compound, symmetry, method, linear birefringence, refractive index n
Zn2TiON2, Cmc21, "r²SCAN, of the electrons alone, at long wavelengths", 0.282, 2.422